Calculated properties

SiO$_{2}$-K$_{2}$O-MgO glass (molar ratio 62.1:13:24.9)
functional: r2SCAN+rVV10
remark: a learned potential made the glass; this method failed its lab check; its conductivities tend to be low
AF thermal conductivity at 600 K: 0.870 W m⁻¹ K⁻¹

Al$_{2}$O$_{3}$-SiO$_{2}$ glass (molar ratio 62.6:37.4)
functional: r2SCAN+rVV10
remark: a learned potential made the glass; this method failed its lab check; its conductivities tend to be low
AF thermal conductivity at 600 K: 1.60 W m⁻¹ K⁻¹

HfO$_{2}$-Al$_{2}$O$_{3}$-ZrO$_{2}$ glass (molar ratio 72:22:6.1)
functional: r2SCAN+rVV10
remark: a learned potential made the glass; this method failed its lab check; its conductivities tend to be low
AF thermal conductivity at 100 K: 0.374 W m⁻¹ K⁻¹
AF thermal conductivity at 150 K: 0.545 W m⁻¹ K⁻¹
AF thermal conductivity at 200 K: 0.682 W m⁻¹ K⁻¹
AF thermal conductivity at 250 K: 0.786 W m⁻¹ K⁻¹
AF thermal conductivity at 400 K: 0.960 W m⁻¹ K⁻¹
AF thermal conductivity at 500 K: 1.02 W m⁻¹ K⁻¹

Al$_{2}$O$_{3}$-SiO$_{2}$ glass (molar ratio 83.5:16.5)
functional: r2SCAN+rVV10
remark: a learned potential made the glass; this method failed its lab check; its conductivities tend to be low
AF thermal conductivity at 600 K: 1.89 W m⁻¹ K⁻¹

Se$_{39}$Te$_{37}$As$_{24}$ glass
functional: r2SCAN+rVV10
remark: a learned potential made the glass; this method failed its lab check; its conductivities tend to be low
AF thermal conductivity at 600 K: 0.135 W m⁻¹ K⁻¹

TiO$_{2}$-Ta$_{2}$O$_{5}$-ZrO$_{2}$ glass (molar ratio 77.2:8.7:14.1)
functional: r2SCAN+rVV10
remark: a learned potential made the glass; this method failed its lab check; its conductivities tend to be low
AF thermal conductivity at 600 K: 1.21 W m⁻¹ K⁻¹

amorphous Hf74Al17Si9 oxide
functional: r2SCAN+rVV10
remark: a learned potential made the glass; this method failed its lab check; its conductivities tend to be low
AF thermal conductivity at 600 K: 0.978 W m⁻¹ K⁻¹

S$_{44}$Te$_{32}$Sb$_{15}$Ge$_{9}$ glass
functional: r2SCAN+rVV10
remark: a learned potential made the glass; this method failed its lab check; its conductivities tend to be low
AF thermal conductivity at 100 K: 0.136 W m⁻¹ K⁻¹
AF thermal conductivity at 150 K: 0.144 W m⁻¹ K⁻¹
AF thermal conductivity at 200 K: 0.148 W m⁻¹ K⁻¹
AF thermal conductivity at 250 K: 0.150 W m⁻¹ K⁻¹
AF thermal conductivity at 400 K: 0.152 W m⁻¹ K⁻¹
AF thermal conductivity at 500 K: 0.153 W m⁻¹ K⁻¹

Ge$_{43}$Te$_{38}$Se$_{19}$ glass
functional: r2SCAN+rVV10
remark: a learned potential made the glass; this method failed its lab check; its conductivities tend to be low
AF thermal conductivity at 600 K: 0.162 W m⁻¹ K⁻¹

Si$_{0.88}$Mg$_{0.12}$O$_{0.6}$N$_{0.86}$ glass
functional: r2SCAN+rVV10
remark: a learned potential made the glass; this method failed its lab check; its conductivities tend to be low
AF thermal conductivity at 100 K: 0.476 W m⁻¹ K⁻¹
AF thermal conductivity at 150 K: 0.748 W m⁻¹ K⁻¹
AF thermal conductivity at 200 K: 0.954 W m⁻¹ K⁻¹
AF thermal conductivity at 250 K: 1.11 W m⁻¹ K⁻¹
AF thermal conductivity at 400 K: 1.38 W m⁻¹ K⁻¹
AF thermal conductivity at 500 K: 1.47 W m⁻¹ K⁻¹

In$_{2}$O$_{3}$-HfO$_{2}$ glass (molar ratio 60:40)
functional: r2SCAN+rVV10
remark: a learned potential made the glass; this method failed its lab check; its conductivities tend to be low
AF thermal conductivity at 600 K: 0.900 W m⁻¹ K⁻¹

H$_{36}$N$_{21}$Si$_{43}$ glass (2.066 g/cm3)
functional: r2SCAN+rVV10
remark: a learned potential made the glass; this method failed its lab check; its conductivities tend to be low
AF thermal conductivity at 100 K: 0.309 W m⁻¹ K⁻¹
AF thermal conductivity at 150 K: 0.418 W m⁻¹ K⁻¹
AF thermal conductivity at 200 K: 0.492 W m⁻¹ K⁻¹
AF thermal conductivity at 250 K: 0.545 W m⁻¹ K⁻¹
AF thermal conductivity at 400 K: 0.636 W m⁻¹ K⁻¹
AF thermal conductivity at 500 K: 0.667 W m⁻¹ K⁻¹

HfO$_{2}$-La$_{2}$O$_{3}$-Sc$_{2}$O$_{3}$ glass (molar ratio 58.2:26.2:15.6)
functional: r2SCAN+rVV10
remark: a learned potential made the glass; this method failed its lab check; its conductivities tend to be low
AF thermal conductivity at 600 K: 0.883 W m⁻¹ K⁻¹

AlO$_{0.77}$N$_{0.49}$ glass
functional: r2SCAN+rVV10
remark: a learned potential made the glass; this method failed its lab check; its conductivities tend to be low
AF thermal conductivity at 600 K: 1.89 W m⁻¹ K⁻¹

B$_{36}$H$_{21}$N$_{27}$Si$_{16}$ glass (2.786 g/cm3)
functional: r2SCAN+rVV10
remark: a learned potential made the glass; the glass is under strong stress; this method failed its lab check; its conductivities tend to be low
AF thermal conductivity at 600 K: 1.67 W m⁻¹ K⁻¹

Si$_{26}$Te$_{26}$Ge$_{24}$Se$_{24}$ glass
functional: r2SCAN+rVV10
remark: a learned potential made the glass; this method failed its lab check; its conductivities tend to be low
AF thermal conductivity at 600 K: 0.155 W m⁻¹ K⁻¹

amorphous Zn52In33Si15 oxide
functional: r2SCAN+rVV10
remark: a learned potential made the glass; this method failed its lab check; its conductivities tend to be low
AF thermal conductivity at 600 K: 0.788 W m⁻¹ K⁻¹

Te$_{44}$Sb$_{29}$Ge$_{20}$Se$_{7}$ glass
functional: r2SCAN+rVV10
remark: a learned potential made the glass; this method failed its lab check; its conductivities tend to be low
AF thermal conductivity at 100 K: 0.153 W m⁻¹ K⁻¹
AF thermal conductivity at 150 K: 0.160 W m⁻¹ K⁻¹
AF thermal conductivity at 200 K: 0.162 W m⁻¹ K⁻¹
AF thermal conductivity at 250 K: 0.163 W m⁻¹ K⁻¹
AF thermal conductivity at 400 K: 0.165 W m⁻¹ K⁻¹
AF thermal conductivity at 500 K: 0.165 W m⁻¹ K⁻¹

In$_{2}$O$_{3}$-ZnO-Ga$_{2}$O$_{3}$ glass (39.6 mol% In$_{2}$O$_{3}$ and 4.3 mol% Ga$_{2}$O$_{3}$, balance ZnO)
functional: r2SCAN+rVV10
remark: a learned potential made the glass; this method failed its lab check; its conductivities tend to be low
AF thermal conductivity at 100 K: 0.453 W m⁻¹ K⁻¹
AF thermal conductivity at 150 K: 0.583 W m⁻¹ K⁻¹
AF thermal conductivity at 200 K: 0.671 W m⁻¹ K⁻¹
AF thermal conductivity at 250 K: 0.730 W m⁻¹ K⁻¹
AF thermal conductivity at 400 K: 0.818 W m⁻¹ K⁻¹
AF thermal conductivity at 500 K: 0.843 W m⁻¹ K⁻¹

Si$_{0.2}$C$_{0.8}$ glass (3.013 g/cm3)
functional: r2SCAN+rVV10
remark: a learned potential made the glass; this method failed its lab check; its conductivities tend to be low
AF thermal conductivity at 600 K: 1.91 W m⁻¹ K⁻¹

amorphous Sb33As17Se50
functional: r2SCAN+rVV10
remark: a learned potential made the glass; this method failed its lab check; its conductivities tend to be low
AF thermal conductivity at 600 K: 0.171 W m⁻¹ K⁻¹

ZnO-Al$_{2}$O$_{3}$-SiO$_{2}$-SnO$_{2}$ glass (molar ratio 62.6:9.9:19.8:7.7)
functional: r2SCAN+rVV10
remark: a learned potential made the glass; this method failed its lab check; its conductivities tend to be low
AF thermal conductivity at 600 K: 0.859 W m⁻¹ K⁻¹

Hf$_{0.8}$Al$_{0.11}$Zr$_{0.09}$O$_{1.44}$N$_{0.34}$ glass
functional: r2SCAN+rVV10
remark: a learned potential made the glass; this method failed its lab check; its conductivities tend to be low
AF thermal conductivity at 600 K: 0.977 W m⁻¹ K⁻¹

Ga$_{2}$O$_{3}$-GeO$_{2}$-WO$_{3}$ glass (molar ratio 33.3:40:26.7)
functional: r2SCAN+rVV10
remark: a learned potential made the glass; this method failed its lab check; its conductivities tend to be low
AF thermal conductivity at 600 K: 0.652 W m⁻¹ K⁻¹

Te$_{75}$In$_{17}$Se$_{8}$ glass
functional: r2SCAN+rVV10
remark: a learned potential made the glass; this method failed its lab check; its conductivities tend to be low
AF thermal conductivity at 100 K: 0.128 W m⁻¹ K⁻¹
AF thermal conductivity at 150 K: 0.133 W m⁻¹ K⁻¹
AF thermal conductivity at 200 K: 0.135 W m⁻¹ K⁻¹
AF thermal conductivity at 250 K: 0.136 W m⁻¹ K⁻¹
AF thermal conductivity at 400 K: 0.137 W m⁻¹ K⁻¹
AF thermal conductivity at 500 K: 0.137 W m⁻¹ K⁻¹

Bi$_{2}$O$_{3}$-Al$_{2}$O$_{3}$-TeO$_{2}$ glass (molar ratio 40.4:35.1:24.6)
functional: r2SCAN+rVV10
remark: a learned potential made the glass; this method failed its lab check; its conductivities tend to be low
AF thermal conductivity at 100 K: 0.279 W m⁻¹ K⁻¹
AF thermal conductivity at 150 K: 0.381 W m⁻¹ K⁻¹
AF thermal conductivity at 200 K: 0.455 W m⁻¹ K⁻¹
AF thermal conductivity at 250 K: 0.508 W m⁻¹ K⁻¹
AF thermal conductivity at 400 K: 0.592 W m⁻¹ K⁻¹
AF thermal conductivity at 500 K: 0.618 W m⁻¹ K⁻¹

amorphous Hf33Al30Y24Ta13 oxide
functional: r2SCAN+rVV10
remark: a learned potential made the glass; this method failed its lab check; its conductivities tend to be low
AF thermal conductivity at 100 K: 0.390 W m⁻¹ K⁻¹
AF thermal conductivity at 150 K: 0.555 W m⁻¹ K⁻¹
AF thermal conductivity at 200 K: 0.682 W m⁻¹ K⁻¹
AF thermal conductivity at 250 K: 0.775 W m⁻¹ K⁻¹
AF thermal conductivity at 400 K: 0.929 W m⁻¹ K⁻¹
AF thermal conductivity at 500 K: 0.978 W m⁻¹ K⁻¹

H$_{23}$N$_{10}$Si$_{67}$ glass (2.330 g/cm3)
functional: r2SCAN+rVV10
remark: a learned potential made the glass; this method failed its lab check; its conductivities tend to be low
AF thermal conductivity at 100 K: 0.373 W m⁻¹ K⁻¹
AF thermal conductivity at 150 K: 0.490 W m⁻¹ K⁻¹
AF thermal conductivity at 200 K: 0.562 W m⁻¹ K⁻¹
AF thermal conductivity at 250 K: 0.607 W m⁻¹ K⁻¹
AF thermal conductivity at 400 K: 0.670 W m⁻¹ K⁻¹
AF thermal conductivity at 500 K: 0.688 W m⁻¹ K⁻¹

amorphous Zn65W20Ga15 oxide
functional: r2SCAN+rVV10
remark: a learned potential made the glass; this method failed its lab check; its conductivities tend to be low
AF thermal conductivity at 600 K: 0.684 W m⁻¹ K⁻¹

Se$_{39}$As$_{37}$Ge$_{24}$ glass
functional: r2SCAN+rVV10
remark: a learned potential made the glass; this method failed its lab check; its conductivities tend to be low
AF thermal conductivity at 600 K: 0.171 W m⁻¹ K⁻¹

In$_{2}$O$_{3}$-SnO$_{2}$-SiO$_{2}$ glass (molar ratio 37:54.8:8.2)
functional: r2SCAN+rVV10
remark: a learned potential made the glass; this method failed its lab check; its conductivities tend to be low
AF thermal conductivity at 600 K: 0.870 W m⁻¹ K⁻¹

Se$_{48}$Sb$_{35}$Ge$_{17}$ glass
functional: r2SCAN+rVV10
remark: a learned potential made the glass; this method failed its lab check; its conductivities tend to be low
AF thermal conductivity at 100 K: 0.138 W m⁻¹ K⁻¹
AF thermal conductivity at 150 K: 0.145 W m⁻¹ K⁻¹
AF thermal conductivity at 200 K: 0.148 W m⁻¹ K⁻¹
AF thermal conductivity at 250 K: 0.149 W m⁻¹ K⁻¹
AF thermal conductivity at 400 K: 0.151 W m⁻¹ K⁻¹
AF thermal conductivity at 500 K: 0.151 W m⁻¹ K⁻¹